First-principles data

Within DFT-r2SCAN, Co4Fe9Si3 [P-43m] is found to have a volume of the unit cell of 174.9 Å³ and a number of atoms in the cell of 16.

Sn2HfGeO8 [Cm] was studied in SevenNet-0 (machine-learned potential), where its volume of the unit cell equals 321.7 Å³ and its number of atoms in the cell equals 24.

Within rMS-RPBEl, Hf4InC2Bi [P-6m2] is found to have a volume of the unit cell (Z = 1) of 142.2 Å³.

ScB3N4 [Imm2] was studied in optB88-vdW, where its volume of the unit cell equals 171.5 Å³ and its number of atoms in the cell equals 16.

CoRuTiP2 [I-4m2] was studied in MS1, where its volume of the unit cell (10 atoms) equals 129.3 Å³.

Within MACE-MPA-0 (machine-learned potential), HfTiSe4 [P21/m] is found to have a volume of the unit cell of 267.0 Å³ and a number of formula units Z of 2.

Fe11Na2O17 [R-3m] was studied in r2SCAN+U, where its volume of the unit cell (hexagonal axes) equals 1069 Å³, its number of atoms in the cell equals 90 and its volume per atom equals 11.88 Å³.

double perovskite NbAlSr2O6 was studied in DFT-HSE06, where its volume of the unit cell (40 atoms) equals 469.6 Å³ and its volume per atom equals 11.74 Å³.

Cd3S2Se [C2/c] was studied in rev-vdW-DF2, where its volume of the unit cell equals 523.3 Å³ and its number of formula units Z equals 4.

AuFeSb4 [P2/m] was studied in SevenNet-l3i5 (machine-learned potential), where its volume of the unit cell equals 141.0 Å³ and its number of formula units Z equals 1.

Cu2AgAu [P4/mmm] was studied in DFT (LDA) (remark: doubtful: it relaxed to a cell whose proportions differ from the given one's by over 8%), where its volume of the unit cell (4 atoms) equals 54.91 Å³.

Within DFT-PBEsol, Sc4N3F3 [C2] is found to have a volume of the unit cell of 253.4 Å³ and a number of atoms in the cell of 20.

Within MACE-MPA-0 (machine-learned potential), AlFeLa2O6 [Fm-3m] is found to have a volume of the unit cell of 465.1 Å³ and a number of formula units Z of 4.

Hg3LiPd2Y6 [I4mm] was studied in r2SCAN+SOC, where its volume of the unit cell equals 570.9 Å³ and its number of formula units Z equals 2.

Within DFT-r2SCAN, Zr6IrPb [Pm-3] is found to have a volume of the unit cell of 169.8 Å³, a number of atoms in the cell of 8 and a volume per atom of 21.22 Å³.

Within PET-MAD-S 1.6 (machine-learned potential), Ra2Rb2O3 [C2/m] is found to have a volume of the unit cell (14 atoms) of 383.2 Å³ and a volume per atom of 27.37 Å³.

Within DFT-r2SCAN, TiMo2SiC4 [P3m1] is found to have a volume of the unit cell (8 atoms) of 98.30 Å³.

Within DFT (LDA), Ga4Ti2Y [I4/mmm] is found to have a volume of the unit cell of 233.4 Å³, a number of formula units Z of 2 and a volume per atom of 16.67 Å³.

AuCsC2 [P4/mmm] was studied in rev-vdW-DF2, where its volume of the unit cell (4 atoms) equals 118.8 Å³.

SnAg2BaSe4 [Ama2] was studied in DFT-r2SCAN, where its volume of the unit cell equals 937.6 Å³, its number of formula units Z equals 4 and its volume per atom equals 29.30 Å³.

ZnBa3As2O [P4/mmm] was studied in MS-B86bl, where its volume of the unit cell equals 239.2 Å³ and its number of formula units Z equals 1.

PtZrCo6Ge5 [P-6m2] was studied in DFT-PBEsol, where its volume of the unit cell equals 168.4 Å³ and its number of formula units Z equals 1.

GeAs [I4mm] was studied in DFT-r2SCAN, where its volume of the unit cell (4 atoms) equals 81.38 Å³.

Within OFR2, WMoU2N8 [I4/mmm] is found to have a volume of the unit cell of 261.0 Å³ and a number of formula units Z of 2.

Within SevenNet-0 (machine-learned potential), NbYO4 [Imm2] is found to have a volume of the unit cell (Z = 2) of 273.2 Å³ and a volume per atom of 22.77 Å³.

Within DFT-PBEsol, ZrSiC2 [P6_3mc] is found to have a volume of the unit cell of 105.6 Å³, a number of atoms in the cell of 8 and a volume per atom of 13.20 Å³.

Within r2SCAN+rVV10, Sn2OBr2·H2O [P4_2] is found to have a volume of the unit cell (Z = 2) of 324.3 Å³ and a volume per atom of 20.27 Å³.

Within PET-MAD-S 1.6 (machine-learned potential), MoO3 [P63] is found to have a volume of the unit cell of 97.91 Å³, a number of formula units Z of 2 and a volume per atom of 12.24 Å³.

CuGa2Si2 [P-3m1] was studied in DFT-r2SCAN, where its volume of the unit cell equals 1419 Å³ and its number of formula units Z equals 16.

Zn2CdS3 [Cc] was studied in DFT-r2SCAN, where its volume of the unit cell (24 atoms) equals 511.4 Å³.

Within DFT-PBEsol, TiWC2 [P3m1] is found to have a volume of the unit cell of 143.5 Å³ and a number of formula units Z of 3.

Within DFT-r2SCAN, CuScSeS [Cm] is found to have a volume of the unit cell (Z = 6) of 465.4 Å³ and a volume per atom of 19.39 Å³.